DFT results

Compound; Space group; Method; Mean Bader basin volume (Ba) [Å³]; Mean Bader basin volume (Zn) [Å³]; Mean Bader basin volume (Si) [Å³]
monoclinic Ba3Zn2Si4; C2/m, monoclinic; DFT (r2SCAN); 28.2; 20.6; 27.5